Simulation summary

Q: What does r2SCAN give for tetragonal Sc3MgZn4 [I4/mmm]?
A: The average Bader volume of Sc is 12.3 Å^3, the average Bader volume of Mg is 6.2 Å^3 and the average Bader volume of Zn is 25.1 Å^3.

Q: What does r2SCAN give for orthorhombic Ti5Ru6As [Immm]?
A: The average Bader volume of Ti is 9.0 Å^3, the average Bader volume of Ru is 18.4 Å^3 and the average Bader volume of As is 15.1 Å^3.

Q: What does r2SCAN give for tetragonal Nb2FePt [P4/mmm]?
A: The average Bader volume of Nb is 14.1 Å^3, the average Bader volume of Fe is 13.8 Å^3 and the average Bader volume of Pt is 19.8 Å^3.

Task: estimate the r2SCAN result for orthorhombic Sr2Ni2In [Cmmm].
Answer: average Bader volume of Sr 20.0 Å^3, average Bader volume of Ni 22.0 Å^3 and average Bader volume of In 37.8 Å^3

Q: What does r2SCAN give for CmS2 [P21/c]?
A: The average Bader volume of Cm is 18.5 Å^3 and the average Bader volume of S is 22.7 Å^3.

Q: What does r2SCAN+rVV10 give for trigonal RbNaNbCl6 [P-31c]?
A: The average Bader volume of Rb is 28.9 Å^3, the average Bader volume of Na is 9.1 Å^3, the average Bader volume of Nb is 12.1 Å^3 and the average Bader volume of Cl is 34.6 Å^3.

Q: What does r2SCAN+U give for tetragonal NiTa2O6 [P42/mnm]?
A: The average Bader volume of Ni is 8.9 Å^3, the average Bader volume of Ta is 8.9 Å^3 and the average Bader volume of O is 12.5 Å^3.

Task: estimate the r2SCAN+U result for Cu3RhF9 [Cc].
Answer: average Bader volume of Cu 10.5 Å^3, average Bader volume of Rh 12.0 Å^3 and average Bader volume of F 13.3 Å^3

Task: estimate the r2SCAN result for Li4PaSe4 [C2/m].
Answer: average Bader volume of Li 4.0 Å^3, average Bader volume of Pa 21.2 Å^3 and average Bader volume of Se 44.5 Å^3

Task: estimate the r2SCAN+U result for monoclinic CaGe2VO6 [C2/c].
Answer: average Bader volume of Ca 11.8 Å^3, average Bader volume of Ge 7.9 Å^3, average Bader volume of V 9.9 Å^3 and average Bader volume of O 14.0 Å^3

Task: estimate the r2SCAN+rVV10 result for tetragonal C6H10AuCl [P41].
Answer: average Bader volume of Au 25.9 Å^3, average Bader volume of C 10.3 Å^3, average Bader volume of H 6.6 Å^3 and average Bader volume of Cl 31.7 Å^3

Q: What does r2SCAN give for hexagonal HfTiP2 [P63mc]?
A: The average Bader volume of Hf is 13.0 Å^3, the average Bader volume of Ti is 9.8 Å^3 and the average Bader volume of P is 22.1 Å^3.

Q: What does r2SCAN give for tetragonal Ca5Pd2Ga [I4/mcm]?
A: The average Bader volume of Ca is 16.8 Å^3, the average Bader volume of Pd is 37.1 Å^3 and the average Bader volume of Ga is 58.2 Å^3.

Task: estimate the r2SCAN result for podlesnoite (BaCa2(CO3)2F2).
Answer: average Bader volume of Ba 24.4 Å^3, average Bader volume of Ca 11.4 Å^3, average Bader volume of C 2.8 Å^3, average Bader volume of O 14.6 Å^3 and average Bader volume of F 15.6 Å^3

Task: estimate the r2SCAN result for tetragonal Pd2SbO6 [P42/mnm].
Answer: average Bader volume of Pd 11.3 Å^3, average Bader volume of Sb 9.5 Å^3 and average Bader volume of O 11.5 Å^3

Task: estimate the r2SCAN result for Ca3Y3Sn4 [Amm2].
Answer: average Bader volume of Ca 16.2 Å^3, average Bader volume of Y 24.2 Å^3 and average Bader volume of Sn 43.6 Å^3

Task: estimate the r2SCAN result for orthorhombic YPd5As2 [Immm].
Answer: average Bader volume of Y 16.1 Å^3, average Bader volume of Pd 17.7 Å^3 and average Bader volume of As 16.8 Å^3

Q: What does r2SCAN give for Ca6Pb2NH [Fm-3m]?
A: The average Bader volume of Ca is 15.4 Å^3, the average Bader volume of Pb is 57.5 Å^3, the average Bader volume of N is 18.7 Å^3 and the average Bader volume of H is 13.9 Å^3.

Q: What does r2SCAN+rVV10 give for CsRbNaI3 [P21/m]?
A: The average Bader volume of Cs is 41.2 Å^3, the average Bader volume of Rb is 30.2 Å^3, the average Bader volume of Na is 10.9 Å^3 and the average Bader volume of I is 60.8 Å^3.

Task: estimate the r2SCAN+rVV10 result for hexagonal La3ScSb5 [P63/mcm].
Answer: average Bader volume of La 23.1 Å^3, average Bader volume of Sc 11.9 Å^3 and average Bader volume of Sb 35.0 Å^3

Q: What does r2SCAN give for orthorhombic SrCo2Si2 [Fddd]?
A: The average Bader volume of Sr is 17.6 Å^3, the average Bader volume of Co is 16.1 Å^3 and the average Bader volume of Si is 17.5 Å^3.

Q: What does r2SCAN give for TiIrPtGa [I-4m2]?
A: The average Bader volume of Ti is 8.9 Å^3, the average Bader volume of Ir is 19.2 Å^3, the average Bader volume of Pt is 18.8 Å^3 and the average Bader volume of Ga is 11.5 Å^3.

Task: estimate the r2SCAN result for ScZrN2 [R-3m].
Answer: average Bader volume of Sc 8.9 Å^3, average Bader volume of Zr 11.2 Å^3 and average Bader volume of N 13.4 Å^3

Task: estimate the r2SCAN result for tetragonal V4W3Fe [P4/mmm].
Answer: average Bader volume of V 10.3 Å^3, average Bader volume of W 18.6 Å^3 and average Bader volume of Fe 15.0 Å^3

Task: estimate the r2SCAN+rVV10 result for triclinic C16H18ClNO [P-1].
Answer: average Bader volume of C 9.0 Å^3, average Bader volume of H 6.7 Å^3, average Bader volume of O 20.0 Å^3, average Bader volume of N 11.2 Å^3 and average Bader volume of Cl 29.4 Å^3

Task: estimate the r2SCAN result for orthorhombic La2CoCuGe4 [Amm2].
Answer: average Bader volume of La 21.9 Å^3, average Bader volume of Co 14.4 Å^3, average Bader volume of Cu 14.8 Å^3 and average Bader volume of Ge 21.2 Å^3

Q: What does r2SCAN give for monoclinic Zr8C2N [C2/m]?
A: The average Bader volume of Zr is 19.7 Å^3, the average Bader volume of C is 15.4 Å^3 and the average Bader volume of N is 12.3 Å^3.

Task: estimate the r2SCAN result for hexagonal Mg6AgIn [P-6m2].
Answer: average Bader volume of Mg 9.4 Å^3, average Bader volume of Ag 55.1 Å^3 and average Bader volume of In 55.7 Å^3

Task: estimate the r2SCAN result for monoclinic TiNb2O7 [Cm].
Answer: average Bader volume of Ti 7.1 Å^3, average Bader volume of Nb 9.4 Å^3 and average Bader volume of O 14.9 Å^3

Task: estimate the r2SCAN+U result for cubic Mg2CoO4 [Fd-3m].
Answer: average Bader volume of Mg 4.5 Å^3, average Bader volume of Co 8.7 Å^3 and average Bader volume of O 13.6 Å^3

Task: estimate the r2SCAN result for hexagonal Mg3Ru2RhSn3 [P-62m].
Answer: average Bader volume of Mg 5.6 Å^3, average Bader volume of Ru 22.9 Å^3, average Bader volume of Rh 26.8 Å^3 and average Bader volume of Sn 22.6 Å^3

Task: estimate the r2SCAN result for triclinic Sr(IO3)2 [P-1].
Answer: average Bader volume of Sr 16.7 Å^3, average Bader volume of I 17.1 Å^3 and average Bader volume of O 15.7 Å^3